* MnPt4Fe2Co3 in P2/m: PET-OMat-S (machine-learned potential) unit cell volume (10 atoms) 134.1 Å³, volume per atom 13.41 Å³
* 2H-NbSe2 in P63/mmc: r2SCAN+rVV10 unit cell volume (6 atoms) 134.9 Å³
* W3MoSe6Te2 in Pmm2: r2SCAN+D3(BJ) unit cell volume (12 atoms) 261.7 Å³
* LiBaGaP2 in I-4m2: DFT-PBEsol unit cell volume 205.3 Å³, number of atoms in the cell 10
* Cs3Ag2AuSb2 in C2/m: DFT (r2SCAN) volume of the conventional unit cell (Z = 2) 601.9 Å³
* ZnGeP2 in C222: r2SCAN+SOC conventional cell volume 158.8 Å³, number of formula units Z 2
* Ru3NiSi8 in R-3m: DFT-PBEsol unit cell volume (hexagonal axes) 515.8 Å³, number of formula units Z 3, volume per atom 14.33 Å³
* Ca2YNiGa3 in Imm2: DFT-PBEsol cell volume V 304.1 Å³, number of atoms in the cell 14
* CsRb2Tl3F6 in C2/m: DFT (r2SCAN) unit-cell volume (24 atoms) 549.1 Å³
* Mg4RhAg3 in P4/mmm: DFT (r2SCAN) unit-cell volume (8 atoms) 137.0 Å³, volume per atom 17.13 Å³
* CdMg3S4 in P3m1: DFT-PBEsol unit-cell volume 368.9 Å³, number of atoms in the cell 16
* ZnO in F-43m: DFT (r2SCAN) unit cell volume (8 atoms) 94.40 Å³, volume per atom 11.80 Å³